Computed values

[rev-vdW-DF2] H4NI [P4/nmm, tetragonal]: cell volume V = 160.7 Å³, number of atoms in the cell = 12
[DFT-r2SCAN] Hg4Pb2SSe5 [P3m1, trigonal]: cell volume V = 382.4 Å³, number of atoms in the cell = 12
[DFT-r2SCAN] Ga4CoCa2Ge2 [I4/mmm, tetragonal]: cell volume V = 340.9 Å³, number of atoms in the cell = 18
[DFT-r2SCAN] RuV3 [Cmcm, orthorhombic]: cell volume V = 211.3 Å³, number of atoms in the cell = 16, volume per atom = 13.20 Å³
[PET-OMAD-S (machine-learned potential)] ZnAu4LaMg2 [R-3m, rhombohedral]: cell volume V (hexagonal axes, Z = 3) = 472.0 Å³, volume per atom = 19.67 Å³
[r2SCAN+D4] PHCl2 [P-1, triclinic]: cell volume V = 181.5 Å³, number of atoms in the cell = 8
[PET-OMat-S (machine-learned potential)] NiCoSi2 [P4/mmm, tetragonal]: cell volume V = 43.78 Å³, number of formula units Z = 1
[DFT-r2SCAN] Cu4ZrMg [F-43m, cubic]: cell volume V (Z = 4) = 344.4 Å³, volume per atom = 14.35 Å³
[r2SCAN+rVV10] MgSe [Cmcm, orthorhombic]: cell volume V = 352.8 Å³, number of atoms in the cell = 16, volume per atom = 22.05 Å³
[DFT-PBE] Ge2Si3C5 [Cm, monoclinic]: cell volume V (20 atoms) = 223.1 Å³
[DFT (LDA)] Ga2S3 [Imm2]: cell volume V = 205.9 Å³, number of atoms in the cell = 10
[r2SCAN+U+rVV10] Pb3TiO4 [R3m]: cell volume V (hexagonal axes) = 424.3 Å³, number of atoms in the cell = 24, volume per atom = 17.68 Å³
[DFT-r2SCAN] V2NpLi3S6 [C2/m, monoclinic]: cell volume V = 422.4 Å³, number of formula units Z = 2
[r2SCAN-L] RhNiScSi2 [I-4m2, tetragonal]: cell volume V = 146.3 Å³, number of formula units Z = 2
[DFT-PBEsol] NaOsO3 [Pnma]: cell volume V (20 atoms) = 215.0 Å³, volume per atom = 10.75 Å³
[DFT-r2SCAN] YLuS3 [Pnma, orthorhombic]: cell volume V (20 atoms) = 455.0 Å³, volume per atom = 22.75 Å³
[DFT-PBEsol] Cr2N [Pbcn, orthorhombic]: cell volume V = 111.6 Å³, number of formula units Z = 4
[DFT-PBE] Dy2V10Fe3 [P4/mbm]: cell volume V (Z = 2) = 473.4 Å³
[revTPSS] GaB2Al3Sb6 [P31m]: cell volume V = 302.0 Å³, number of formula units Z = 1
[DFT-HSE06] CuBiO4 [Cmmm, orthorhombic]: cell volume V (Z = 2) = 137.2 Å³, volume per atom = 11.44 Å³
[MACE-MPA-0 (machine-learned potential)] AlRuBi2O6 [I4/m, tetragonal]: cell volume V = 236.4 Å³, number of formula units Z = 2
[PET-OMat-S (machine-learned potential)] TiSiO4 [Cmmm, orthorhombic]: cell volume V (12 atoms) = 112.3 Å³, volume per atom = 9.360 Å³
[DFT (LDA)] BiSrBaSbO6 [Cm, monoclinic]: cell volume V = 299.9 Å³, number of atoms in the cell = 20
[r2SCAN+U] VNb2O4 [Pnnm, orthorhombic]: cell volume V (14 atoms) = 161.1 Å³